With r²SCAN, we obtain for Co5Al2GeB2 (P4/mbm) a plasma frequency ωp of 3.11 eV, an rms band velocity at the Fermi level of 3.66 ×10⁵ m/s, a product of electrical resistivity ρ and carrier mean free path λ of 20.3 ×10⁻¹⁶ Ω m², an ωp,min of 2.09 eV, a largest intraband plasma frequency of 4.50 eV and an electrical resistivity times electron mean free path (ρ·λ) for transport along the best axis of 10.8 ×10⁻¹⁶ Ω m².
Calculations on Sc6RhZn2 (Immm) with r²SCAN yield a plasma frequency ωp of 1.61 eV, an rms band velocity at the Fermi level of 1.67 ×10⁵ m/s, a product of electrical resistivity ρ and carrier mean free path λ of 34.7 ×10⁻¹⁶ Ω m², an ωp,min of 1.39 eV, a largest intraband plasma frequency of 1.95 eV and an electrical resistivity times electron mean free path (ρ·λ) for transport along the best axis of 26.7 ×10⁻¹⁶ Ω m².
Calculations on Zr2Rh (Pnma) with r²SCAN yield a plasma frequency ωp of 3.18 eV, an rms band velocity at the Fermi level of 3.20 ×10⁵ m/s, a product of electrical resistivity ρ and carrier mean free path λ of 17.0 ×10⁻¹⁶ Ω m², an ωp,min of 2.47 eV, a largest intraband plasma frequency of 3.71 eV and an electrical resistivity times electron mean free path (ρ·λ) for transport along the best axis of 13.2 ×10⁻¹⁶ Ω m².
With r²SCAN, we obtain for Hf2CoAs2 (P63/mmc) a plasma frequency ωp of 2.85 eV, an rms band velocity at the Fermi level of 4.45 ×10⁵ m/s, a product of electrical resistivity ρ and carrier mean free path λ of 28.6 ×10⁻¹⁶ Ω m², an ωp,min of 2.45 eV, a largest intraband plasma frequency of 3.51 eV and an electrical resistivity times electron mean free path (ρ·λ) for transport along the best axis of 18.5 ×10⁻¹⁶ Ω m².
Calculations on Ta2V11 (R-3m) with r²SCAN yield a plasma frequency ωp of 2.61 eV, an rms band velocity at the Fermi level of 2.15 ×10⁵ m/s, a product of electrical resistivity ρ and carrier mean free path λ of 17.7 ×10⁻¹⁶ Ω m², an ωp,min of 2.27 eV, a largest intraband plasma frequency of 2.76 eV and an electrical resistivity times electron mean free path (ρ·λ) for transport along the best axis of 16.1 ×10⁻¹⁶ Ω m².
Calculations on Co4GaAl3 (Pmmm) with r²SCAN yield a plasma frequency ωp of 4.05 eV, an rms band velocity at the Fermi level of 6.14 ×10⁵ m/s, a product of electrical resistivity ρ and carrier mean free path λ of 20.0 ×10⁻¹⁶ Ω m², an ωp,min of 3.61 eV, a largest intraband plasma frequency of 4.52 eV and an electrical resistivity times electron mean free path (ρ·λ) for transport along the best axis of 15.5 ×10⁻¹⁶ Ω m².
With r²SCAN, we obtain for Mg2AlGe (P2_1/m) a plasma frequency ωp of 4.64 eV, an rms band velocity at the Fermi level of 8.72 ×10⁵ m/s, a product of electrical resistivity ρ and carrier mean free path λ of 21.4 ×10⁻¹⁶ Ω m², an ωp,min of 3.44 eV, a largest intraband plasma frequency of 5.43 eV and an electrical resistivity times electron mean free path (ρ·λ) for transport along the best axis of 16.3 ×10⁻¹⁶ Ω m².
With r²SCAN+rVV10, we obtain for K3PaTi2Te6 (C2/m) a plasma frequency ωp of 0.22 eV, an rms band velocity at the Fermi level of 0.69 ×10⁵ m/s, a product of electrical resistivity ρ and carrier mean free path λ of 750 ×10⁻¹⁶ Ω m², an ωp,min of 0.06 eV, a largest intraband plasma frequency of 0.34 eV and an electrical resistivity times electron mean free path (ρ·λ) for transport along the best axis of 344 ×10⁻¹⁶ Ω m².
Calculations on SrPb (Cmcm) with r²SCAN yield a plasma frequency ωp of 2.88 eV, an rms band velocity at the Fermi level of 5.84 ×10⁵ m/s, a product of electrical resistivity ρ and carrier mean free path λ of 37.4 ×10⁻¹⁶ Ω m², an ωp,min of 2.02 eV, a largest intraband plasma frequency of 3.51 eV and an electrical resistivity times electron mean free path (ρ·λ) for transport along the best axis of 27.4 ×10⁻¹⁶ Ω m².
With r²SCAN, we obtain for Ni2TaIn (P4/mmm) a plasma frequency ωp of 4.58 eV, an rms band velocity at the Fermi level of 5.42 ×10⁵ m/s, a product of electrical resistivity ρ and carrier mean free path λ of 13.4 ×10⁻¹⁶ Ω m², an ωp,min of 4.29 eV, a largest intraband plasma frequency of 5.12 eV and an electrical resistivity times electron mean free path (ρ·λ) for transport along the best axis of 11.1 ×10⁻¹⁶ Ω m².
Calculations on Ag6SbO6 (P-31c) with r²SCAN yield a plasma frequency ωp of 1.07 eV, an rms band velocity at the Fermi level of 1.43 ×10⁵ m/s, a product of electrical resistivity ρ and carrier mean free path λ of 66.9 ×10⁻¹⁶ Ω m², an ωp,min of 0.96 eV, a largest intraband plasma frequency of 1.12 eV and an electrical resistivity times electron mean free path (ρ·λ) for transport along the best axis of 62.2 ×10⁻¹⁶ Ω m².
Calculations on Y5Cu2Au (I4/mcm) with r²SCAN yield a plasma frequency ωp of 1.90 eV, an rms band velocity at the Fermi level of 1.82 ×10⁵ m/s, a product of electrical resistivity ρ and carrier mean free path λ of 27.0 ×10⁻¹⁶ Ω m², an ωp,min of 1.52 eV, a largest intraband plasma frequency of 2.06 eV and an electrical resistivity times electron mean free path (ρ·λ) for transport along the best axis of 23.2 ×10⁻¹⁶ Ω m².